| Formula | Symmetry | System | Method | Remark | Result | measured |
|---|---|---|---|---|---|---|
| barium strontium rhodium oxide (BaSrRhO3) | C2/m | (100) slab, 19.6 Å film | HSE06 | doubtful: it includes the strain energy of another functional's geometry | E_surf 0.55 J/m^2 | - |
| Ca2Ir4Ge3As | P-4m2 | - | r²SCAN | - | plasma frequency ωp 3.80 eV; root mean square (RMS) electron velocity on the Fermi surface 4.92 ×10⁵ m/s; figure of merit ρ0λ 18.2 ×10⁻¹⁶ Ω m²; smallest intraband plasma frequency 2.20 eV; largest principal plasma frequency 4.38 eV; ρλ along the most favorable axis 14.1 ×10⁻¹⁶ Ω m² | - |
| Te4Sb3AsI4 | Cm | - | r2SCAN+D3(BJ) | - | average distance from As to its 6 nearest neighbors 3.032 Å; average distance from Sb to its 6 nearest neighbors 3.079 Å | - |
| CsV3O6(SeO3)2 | P6_3 | - | r²SCAN | - | highest phonon frequency ω_max 978 cm⁻¹; highest long-wavelength LO phonon frequency ωLO 974 cm⁻¹; average phonon wavenumber 392 cm⁻¹; Debye temperature from the mean lattice vibrational frequency 752 K; largest phonon DOS gap 123 cm⁻¹; vibrational energy at 0 K 73.0 meV atom⁻¹ | - |
| PdHBr4 | C2/c | - | r2SCAN+rVV10 | - | electronic DOS at the Fermi energy 0.28 per eV per atom | - |
| C12H16Cl3N8Ru | C2/c | - | r2SCAN+rVV10 shifted to the HSE06 gap | - | RI at 589 nm (vibration direction 41° from a) 1.79; refractive index for 589 nm light polarised parallel to the b-axis 1.79; principal refractive index at 589 nm (axis inclined 41° to c) 1.82 | - |
| La-In compound LaIn | P4/mmm | - | r²SCAN | - | reflectivity at 450 nm 58 %; reflectivity at 550 nm 60 %; reflectivity at 633 nm 60 %; reflectivity at 650 nm 60 % | - |
| Li4SeO5 | C2/c | - | r²SCAN | - | hull distance 0.0 meV atom⁻¹; cohesive energy 4.04 eV atom⁻¹; crystal density 3.23 g/cm³ | - |
| indium gallium sulfide (InGaS2) | Cm | nanosheet, 2 layers | HSE06+D3 | - | cleavage energy 0.27 J/m^2 | - |
| La2O2Te | I4/mmm | - | r²SCAN | - | static dielectric constant 21.4 | - |
| Ba-Pt-Sn-Bi compound BaPt2SnBi | P2_1/m | - | r2SCAN+rVV10 | - | single-crystal elastic constant C11 135 GPa; single-crystal elastic constant C12 74.6 GPa; single-crystal elastic constant C13 72.5 GPa; single-crystal elastic constant C23 71.4 GPa; single-crystal elastic constant C33 120 GPa | - |
| Cu2MgSe2 | Pnnm | - | r²SCAN | - | mean net atomic charge of Cu from Bader analysis 0.27 e; mean net atomic charge of Mg from Bader analysis 1.68 e; mean net atomic charge of Se from Bader analysis -1.11 e | - |
| Sc3AsS2 | P-3m1 | migration of the S interstitial, path: the easiest that leads in all three directions | r2SCAN on a learned potential's paths | - | Em (3D) 0.95 eV | - |
| Ba-Ca-Mg compound Ba2CaMg2 | P2_1/m | - | r²SCAN | - | Ba 5d contribution to N(EF) in states per eV per Ba atom 0.92; Ca 3d contribution to N(EF) in states per eV per Ca atom 0.50 | - |
| Zr-Fe-Co compound ZrFeCo4 | F-43m | - | r²SCAN | - | calculated energy gap 0.00 eV | - |
| thallium iron hafnium oxide (Tl2FeHfO6) | R3 | - | r2SCAN+U | - | plasma frequency ωp 0.81 eV; root mean square (RMS) electron velocity on the Fermi surface 1.55 ×10⁵ m/s; figure of merit ρ0λ 169 ×10⁻¹⁶ Ω m²; smallest intraband plasma frequency 0.74 eV; largest principal plasma frequency 0.94 eV; ρλ along the most favorable axis 158 ×10⁻¹⁶ Ω m² | - |
| P4/mmm TiAl(110) on Pnma SrNbO3(010) | - | - | r2SCAN+rVV10 | - | work of separation per unit area 2.83 J/m^2; minimum interfacial distance 1.91 Å; ΔΦ (TiAl relative to SrNbO3) 2.24 eV | - |
| Nb2SiTe4 | P-1 | - | r2SCAN+rVV10 | - | formation energy from the elements -0.57 eV atom⁻¹ | - |
| GeVO4 | Cmmm | - | r2SCAN+U with the gap of HSE06, with independent particles | - | film extinction coefficient at 248 nm 1.17; film refractive index at 248 nm 2.73 | - |
| potassium mercury palladium bromide (KHg2PdBr8) | P-1 | - | r2SCAN+rVV10 | - | volume 29.8 Å^3/atom | - |
| Cs2PbCl2At2 | I4/mmm | +2% uniaxial strain along [110] | GGA-PBEsol | - | static dielectric constant 12.0 | - |
| Sn2GeF8 | C2/m | - | r2SCAN+rVV10 shifted to the HSE06 gap | - | RI (long-wavelength limit) 1.67; high-frequency dielectric constant ε∞ 2.79; index of refraction at 589 nm 1.70; birefringence Δn at long wavelengths 0.058; birefringence Δn at 589 nm 0.072; V-number 27 | - |
| non-crystalline Al2O3-SiO2 (44.9 mol% Al2O3, balance SiO2) | - | - | r2SCAN+rVV10 | a learned potential made the glass; this method failed its lab check; its conductivities tend to be low | Allen–Feldman thermal conductivity κAF at 300 K 1.11 W/m-K; Dth at 300 K 0.530 mm²/s | - |
| Zr2GeAsTe2 | P-4m2 | - | r2SCAN+rVV10 | - | DOS at the Fermi level (SOC included) 0.25 per eV per atom | - |
| lithium thallium aluminum selenide (Li2TlAlSe4) | I-4 | - | r²SCAN | - | a-axis lattice constant 5.947 Å; lattice constant c 11.41 Å; crystal density 4.618 g/cm³; mean distance to the closest neighbouring atom 2.470 Å; shortest Li–neighbor distance in the first coordination shell 2.538 Å; longest Li bond length in the first coordination shell 2.572 Å | - |
| gadolinium rhodium boride (Gd2Rh5B4) | Fmmm | - | r²SCAN | - | gadolinium site moment 7.12 μB | - |
| ZrS2(0001) deposited on Sr2Si(001) | - | - | r2SCAN+rVV10 | - | work of separation per unit area 1.13 J/m^2; minimum interfacial distance 2.83 Å; interface dipole (ID) 2.99 eV | - |
| HgGa2S2Se2 | C2 | +1.5% shear strain between [100] and [010] | r²SCAN | - | lowest q = 0 optical phonon frequency ν_opt (minus sign if imaginary) 47.18 cm⁻¹; mean electronic dielectric constant ε∞ 6.783; directionally averaged long-wavelength refractive index 2.604 | - |
| AgBiSeF2 | Cmcm | - | r2SCAN shifted to the HSE06 gap | - | direct absorption onset at α = 1 μm⁻¹ 3.18 eV; calculated onset energy in excess of the band gap Eg 0.53 eV; direct absorption onset at α = 10 μm⁻¹ 3.52 eV; direct absorption coefficient at 589 nm 0.00 per μm; ideal solar cell efficiency η (thickness L = 0.5 μm, direct absorption) 2.9 % | - |
| C14 CaMg2 | - | - | RPBE | - | formation energy from the elements -0.12 eV atom⁻¹ | formation enthalpy -40.2 kJ/mol (Laves phase, 298 K, Sn solution calorimetry) |
| Nb-Fe-Rh compound Nb6FeRh | Pm-3 | - | r²SCAN | - | bulk modulus K 193 GPa | - |
| Sr(NO3)2 | Pa-3 | Li on Sr's site, in equilibrium with the phases into which the crystal would decompose | r2SCAN with HSE06 band edges | further charges may be stable | defect formation enthalpy with the Fermi energy at midgap 2.45 eV | - |